{"formula": "Mo2TeSe3", "sg": "P-6m2", "xc": "r2SCAN+rVV10", "vibrational entropy S_vib at T = 50 K [J/(mol K)]": 15.6, "vibrational entropy S_vib at T = 100 K [J/(mol K)]": 55.2, "vibrational entropy S_vib at T = 200 K [J/(mol K)]": 129.6, "vibrational entropy S_vib at T = 298 K [J/(mol K)]": 182.4, "vibrational entropy S_vib at T = 600 K [J/(mol K)]": 283.2, "vibrational entropy S_vib at T = 1000 K [J/(mol K)]": 358.2}
{"formula": "AuTa5", "sg": "Cmmm", "xc": "DFT-r2SCAN", "formation energy relative to the convex hull [meV per atom]": 59, "cohesion energy [eV per atom]": 7.23, "DOS at the Fermi level [per eV per atom]": 0.82, "bare electronic specific heat coefficient γ [mJ/(mol K²)]": 11.58, "D_calc [g cm⁻³]": 17.2, "formation enthalpy with spin-orbit coupling [eV per atom]": -0.042}
{"formula": "Pt5Cr", "sg": "P4/mmm", "case": "+1% (001) biaxial strain, out-of-plane dimension fixed", "xc": "PBEsol+DMFT", "electronic specific-heat coefficient γ [mJ/(mol K²)]": 30.900}
{"formula": "YGaGe2", "sg": "P4/mmm", "xc": "DFT-r2SCAN", "formation energy relative to the convex hull [meV per atom]": 125, "cohesion energy [eV per atom]": 4.11, "DOS at the Fermi level [per eV per atom]": 0.38, "bare electronic specific heat coefficient γ [mJ/(mol K²)]": 3.56, "D_calc [g cm⁻³]": 6.43}